First-principles data

Zr3Se4 in Cmmm by DFT (PBEsol) => cell volume (14 atoms) 300.9 Å³
Zn2SeS in P-4m2 by DFT (PBEsol) => unit cell volume 83.11 Å³, number of formula units Z 1, volume per atom 20.78 Å³
B2 RhGa in Pm-3m by DFT (PBEsol) => volume of the unit cell 26.89 Å³, number of formula units Z 1
CrVO4-type VPO4 in Cmcm by DFT (PBE) => volume of the conventional unit cell (Z = 4) 264.5 Å³
Al2PtIr5Sc6CsTe2 in P-4m2 by r2SCAN meta-GGA => volume of the conventional unit cell 360.6 Å³, number of formula units Z 1
CsCl-type RuV by r2SCAN meta-GGA => conventional cell volume 27.23 Å³, number of atoms in the cell 2, volume per atom 13.61 Å³
TaLi2SbO6 in R3 by DFT (PBEsol) => unit cell volume (hexagonal axes) 313.0 Å³, number of atoms in the cell 30
Ca2Sr2SiGe in P-4m2 by HSE12s => unit cell volume 205.5 Å³, number of formula units Z 1
Sc2CuCsO4 in P-6m2 by r2SCAN+rVV10 => volume of the conventional unit cell (8 atoms) 114.3 Å³, volume per atom 14.29 Å³
As3Se2S2 in C2/m by DFT (PBEsol) => unit cell volume 320.1 Å³, number of atoms in the cell 14
InAuCu2 in P4/mmm by PET-OMat-S (machine-learned potential) => unit cell volume (4 atoms) 63.19 Å³
Ni7Pd2Fe2Mn in Pmm2 by DFT (PBEsol) => unit cell volume 137.9 Å³, number of atoms in the cell 12
Mo4TiSc in F-43m by r2SCAN meta-GGA => unit cell volume (Z = 4) 417.7 Å³
Mg2Ir3Sb in P-3m1 by DFT (PBEsol) => volume of the unit cell (6 atoms) 91.65 Å³
Li2CdGeS4 in I-4 by r2SCAN meta-GGA => volume of the unit cell (Z = 2) 343.8 Å³, volume per atom 21.49 Å³
InPdAu in C2/m by DFT (PBEsol) => unit cell volume (12 atoms) 206.2 Å³, volume per atom 17.19 Å³
SiGe in P-6m2 by DFT (PBEsol) => volume of the unit cell (4 atoms) 85.68 Å³
ZrTiGe2Si2 in F222 by PET-OMat-S (machine-learned potential) => cell volume 394.8 Å³, number of formula units Z 4, volume per atom 16.45 Å³
Mn2SrAs2 in P-3m1 by r2SCAN0 => unit cell volume (Z = 1) 120.2 Å³, volume per atom 24.03 Å³
CdAg2GeS4 in I-42m by PET-MAD-S 1.6 (machine-learned potential) => unit cell volume (Z = 2) 368.3 Å³
rock-salt titanium nitride by DFT (PBE) => unit cell volume (Z = 4) 76.59 Å³
Cd2Mg2SeTe3 in Pmm2 by PET-OMat-S (machine-learned potential) => unit-cell volume 268.2 Å³, number of atoms in the cell 8
Ag3InO2 in Cmme by PET-OMat-S (machine-learned potential) (remark: doubtful: it relaxed to a cell whose proportions differ from the given one's by over 8%) => cell volume V (24 atoms) 471.9 Å³
V4MoMn in P4/mmm by r2SCAN meta-GGA => unit cell volume (6 atoms) 80.46 Å³, volume per atom 13.41 Å³
Fe4ZrHf in P-3m1 by DFT (PBEsol) => conventional cell volume 163.9 Å³, number of formula units Z 2
Al7GaAs4Sb4 in Cm by DFT (PBEsol) => cell volume 829.1 Å³, number of formula units Z 2
PbGe2SeTe2 in I4/mmm by MACE-MPA-0 (machine-learned potential) => conventional cell volume 339.1 Å³, number of atoms in the cell 12
Sr2Cd2SiGe in P4mm by DFT (PBEsol) => unit cell volume 150.7 Å³, number of formula units Z 1
NaZn9Ga2 in I41/amd by r2SCAN meta-GGA => unit cell volume 768.0 Å³, number of atoms in the cell 48, volume per atom 16.00 Å³
full-Heusler ZrCo2Ga in Fm-3m by DFT-LDA => unit cell volume 207.5 Å³, number of atoms in the cell 16
AuCuSi in F-43m by DFT (PBEsol) => unit-cell volume 186.6 Å³, number of formula units Z 4
LiNbO3-type magnesium titanate by r2SCAN+rVV10 => cell volume V (hexagonal axes, 30 atoms) 303.5 Å³, volume per atom 10.12 Å³